Simulation summary

Task: estimate the DFT (r2SCAN) result for triclinic intermetallic Zn₃Ga₂Al₂ in P-1, No. 2.
Answer: elastic constant (C24) -0.3 GPa, elastic constant (C25) 0.5 GPa, elastic constant (C26) 13.6 GPa, elastic constant (C34) 0.3 GPa, elastic constant (C35) 0.3 GPa and elastic constant (C36) 11.4 GPa

Task: estimate the DFT (r2SCAN) result for hexagonal intermetallic Ba₃Zn₅ in P6₃/mmc, No. 194.
Answer: elastic constant (C11) 46.7 GPa, elastic constant (C12) 23.4 GPa, elastic constant (C13) 21.5 GPa, elastic constant (C33) 60.8 GPa and elastic constant (C44) 14.8 GPa

Task: estimate the DFT (r2SCAN) result for monoclinic intermetallic Y₈RuZn₂ in C2/m, No. 12.
Answer: elastic constant (C11) 87.5 GPa, elastic constant (C12) 38.5 GPa, elastic constant (C13) 43.7 GPa, elastic constant (C22) 82.6 GPa, elastic constant (C23) 37.3 GPa and elastic constant (C33) 85.9 GPa

Task: estimate the r²SCAN+rVV10 result for monoclinic Ba₁₂FeSi₃S₂₀ in Pm, No. 6.
Answer: elastic constant (C44) 23.1 GPa, elastic constant (C55) 21.5 GPa, elastic constant (C66) 24.8 GPa, elastic constant (C15) 1.5 GPa, elastic constant (C25) 1.0 GPa and elastic constant (C35) 0.8 GPa

Task: estimate the DFT (r2SCAN) result for tetragonal thulium nickel phosphide (TmNi₄P₂) in P4₂/mnm, No. 136.
Answer: elastic constant (C11) 268 GPa, elastic constant (C12) 136 GPa, elastic constant (C13) 148 GPa, elastic constant (C33) 299 GPa, elastic constant (C44) 102 GPa and elastic constant (C66) 93.8 GPa

Q: What does DFT (r2SCAN) give for orthorhombic SrBiO₂Cl in Cmcm, No. 63?
A: The elastic constant (C11) is 108 GPa, the elastic constant (C12) is 21.5 GPa, the elastic constant (C13) is 28.6 GPa, the elastic constant (C22) is 53.6 GPa, the elastic constant (C23) is 21.8 GPa and the elastic constant (C33) is 141 GPa.

Q: What does DFT (r2SCAN) give for tetragonal lanthanum magnesium palladium antimonide (La₂MgPd₄Sb₃) in P-4m2, No. 115?
A: The elastic constant (C11) is 144 GPa, the elastic constant (C12) is 54.8 GPa, the elastic constant (C13) is 85.0 GPa, the elastic constant (C33) is 125 GPa, the elastic constant (C44) is 27.5 GPa and the elastic constant (C66) is 31.7 GPa.

Q: What does DFT (r2SCAN) give for monoclinic SrCa(O₂)₂ in C2, No. 5?
A: The elastic constant (C44) is 47.7 GPa, the elastic constant (C55) is 48.9 GPa, the elastic constant (C66) is 32.8 GPa, the elastic constant (C15) is 3.3 GPa, the elastic constant (C25) is -13.1 GPa and the elastic constant (C35) is -4.1 GPa.

Q: What does r²SCAN+rVV10 give for monoclinic C₂H₅NaO₆P₂Zn in P2₁/c, No. 14?
A: The elastic constant (C46) is 2.7 GPa.

Q: What does r²SCAN+rVV10 give for triclinic C₂H₇O₈P₂Yb in P-1, No. 2?
A: The elastic constant (C44) is 16.5 GPa, the elastic constant (C55) is 20.7 GPa, the elastic constant (C66) is 18.8 GPa, the elastic constant (C14) is 7.0 GPa, the elastic constant (C15) is -4.6 GPa and the elastic constant (C16) is -3.7 GPa.

Task: estimate the DFT (r2SCAN) result for trigonal AlMoSbO₆ in P-31c, No. 163.
Answer: elastic constant (C11) 390 GPa, elastic constant (C12) 186 GPa, elastic constant (C13) 158 GPa, elastic constant (C33) 302 GPa, elastic constant (C44) 128 GPa and elastic constant (C15) -4.2 GPa

Q: What does DFT (r2SCAN) give for monoclinic intermetallic Ba₃Pd₂Cu₂ in C2/m, No. 12?
A: The elastic constant (C11) is 48.0 GPa, the elastic constant (C12) is 24.4 GPa, the elastic constant (C13) is 25.3 GPa, the elastic constant (C22) is 59.3 GPa, the elastic constant (C23) is 25.4 GPa and the elastic constant (C33) is 53.2 GPa.

Task: estimate the DFT (r2SCAN) result for tetragonal intermetallic Mg₂InGa₉ in P4/mmm, No. 123 (remark: elastically unstable).
Answer: elastic constant (C11) 73.1 GPa, elastic constant (C12) 43.8 GPa, elastic constant (C13) 51.2 GPa, elastic constant (C33) 68.1 GPa, elastic constant (C44) -4.2 GPa and elastic constant (C66) 15.2 GPa

Task: estimate the DFT (r2SCAN) result for Sr3Ga4Ge2 in C2/m.
Answer: elastic constant (C44) 43.4 GPa, elastic constant (C55) 44.3 GPa, elastic constant (C66) 42.6 GPa, elastic constant (C15) -7.5 GPa, elastic constant (C25) -7.5 GPa and elastic constant (C35) -15.2 GPa

Task: estimate the r²SCAN+rVV10 result for triclinic C₃₂H₃₀Cu₂N₆O₆ in P-1, No. 2.
Answer: elastic constant (C11) 15.0 GPa, elastic constant (C12) 9.7 GPa, elastic constant (C13) 9.1 GPa, elastic constant (C22) 26.8 GPa, elastic constant (C23) 6.5 GPa and elastic constant (C33) 43.8 GPa

Task: estimate the DFT (r2SCAN) result for monoclinic barium bismuth gallium oxide (BaBi₂Ga₂O₇) in C2, No. 5.
Answer: elastic constant (C44) 20.1 GPa, elastic constant (C55) 19.9 GPa, elastic constant (C66) 27.7 GPa, elastic constant (C15) 9.1 GPa, elastic constant (C25) 1.2 GPa and elastic constant (C35) 5.1 GPa